Computed values

crystal  space group  functional  minimum vertical band gap from one-shot GW with spin-orbit coupling [eV]  calculated G0W0+SOC direct–fundamental gap difference [eV]
silicon monoselenide  Cmc21, orthorhombic  G₀W₀@r2SCAN (with r2SCAN's spin-orbit coupling added)  1.19  0.05